{"formula": "ZrYGe₂", "sg": "Pmn2₁", "xc": "r2SCAN+rVV10", "magnetic moment [μB per atom]": 0.0}